HgS0.119Te0.881 (space group P3221), random alloy by r²SCAN+rVV10 → E_mix 10.8 meV per atom, solid-solution interaction parameter W 0.205 eV per shared site, ρ_calc 8.73 g/cc, volume expansion relative to Vegard's rule 0.7 %
Ti1.5Ta1.5AlC2 (space group P63/mmc, #194), random solid solution by r2SCAN → E_mix -30.5 meV per atom, solid-solution interaction parameter W -0.244 eV per shared site, ρ_calc 8.44 g/cc, volume expansion relative to Vegard's rule 0.0 %